1. BaO4SrZn2 (Amm2, No. 38): HSE06 avg. distance from Sr to its 6 NNs 2.624 angstrom